Calculated properties

LuOF (R-3m) by HSE06+D3 → unit cell volume (hexagonal axes, Z = 6) 220.5 Å³, volume per atom 12.25 Å³
Hf2Zr6Fe (P-62m) by DFT-r2SCAN → cell volume 196.6 Å³, number of formula units Z 1
SrCaZrTiO6 (P4/n) by DFT-PBE → cell volume 256.5 Å³, number of atoms in the cell 20
In3Ga2AlAs3N3 (P3m1) by PET-MAD-S 1.6 (machine-learned potential) → cell volume 454.1 Å³, number of atoms in the cell 24
RuPt4 (I4/m) by DFT-PBEsol → unit cell volume 146.7 Å³, number of atoms in the cell 10
LiPaPN (P4/nmm) by DFT-r2SCAN → volume of the conventional unit cell 125.8 Å³, number of formula units Z 2
Hf2MoMn3 (R-3m) by DFT-r2SCAN (remark: doubtful) → unit cell volume (hexagonal axes) 280.0 Å³, number of atoms in the cell 18
GaTeBr (Pnma) by r2SCAN+D4 → cell volume 387.8 Å³, number of atoms in the cell 12
Ba3AlSn3 (C2/m) by DFT-r2SCAN → unit-cell volume 1008 Å³, number of atoms in the cell 28
Zr4Fe2In5 (P2/m) by DFT-PBE → unit cell volume 227.7 Å³, number of formula units Z 1, volume per atom 20.70 Å³
BaMgZn2Ge2 (C2/m) by DFT-PBEsol → unit cell volume 255.4 Å³, number of atoms in the cell 12
Cs2CdPH (P2_1/m) by PET-OMat-S (machine-learned potential) → conventional cell volume (Z = 2) 343.7 Å³
Rb4TiO4 (P-42_1c) by DFT-r2SCAN → cell volume 382.1 Å³, number of formula units Z 2
RuCoAl (I4mm) by DFT-PBEsol → unit-cell volume (6 atoms) 74.79 Å³
Co3Al4 (Cm) by EAM (force field) → unit cell volume 198.3 Å³, number of atoms in the cell 14
In4N3P (Cc) by MS0 → volume of the unit cell (Z = 4) 573.4 Å³
W2S3 (P2_1/m) by DFT-PBEsol → conventional cell volume 159.6 Å³, number of formula units Z 2
Sr2NbPbO6 (P4/mmm) by MACE-MPA-0 (machine-learned potential) → unit cell volume 153.9 Å³, number of formula units Z 1
Hf2Pd2Zn3 (C2/m) by DFT-r2SCAN → volume of the unit cell (Z = 2) 230.4 Å³, volume per atom 16.46 Å³
Hf6CoSe2 (P-62m) by DFT-r2SCAN → conventional cell volume (9 atoms) 167.4 Å³
Sc6Pt4AlGa (C2/m) by DFT-PBEsol → volume of the conventional unit cell 441.4 Å³, number of formula units Z 2
ErZnGa (P63/mmc) by DFT-r2SCAN → conventional cell volume (Z = 2) 116.3 Å³
Sr2SiO4 (strontium orthosilicate) (Fddd) by SevenNet-l3i5 (machine-learned potential) → cell volume 872.9 Å³, number of formula units Z 8, volume per atom 15.59 Å³
SiGe5Sb8 (Pm) by DFT-PBE → cell volume V (14 atoms) 479.8 Å³